Simulation summary

Task: estimate the r2SCAN result for barium silver plutonium oxide (Ba2AgPuO6) [I4/m].
Answer: calculated least direct gap 1.26 eV and calculated band gap with spin-orbit coupling 0.91 eV

Q: What does HSE06 + SOC give for Cu2CdGeTe2Se2 [C2]?
A: The undoped Seebeck coefficient (600 K) is -361 μV/K and the undoped Seebeck coefficient (900 K) is -231 μV/K.

Task: estimate the r2SCAN result for cesium sodium osmium oxide (Cs3NaOs2O9) [P63/mmc].
Answer: formation energy -1.5 eV/atom

As measured, Cu2ZnGeSe4 (phase not stated) has a band gap of 1.6 eV (direct).
Task: estimate the HISS result for stannite Cu2ZnGeSe4.
Answer: calculated band gap 1.4 eV